Within HSEsol, orthorhombic cesium tetrachlorocuprate (No. 62) is found to have a unit cell volume of 898.5 Å³, a number of atoms in the cell of 28 and a volume per atom of 32.09 Å³.
tetragonal HfSnO4 (No. 88) was studied in PW91, where its unit cell volume (24 atoms) equals 281.7 Å³.